B3 Eu1 H12 (space group Fm$\bar{3}$c); r²SCAN; H NQCC (absolute value) 0.121 MHz; highest H NQR frequency 0.096 MHz